DFT results

W2Co3Al (P4/mmm) | DFT-PBEsol | mean atomic volume: 12 Å3/atom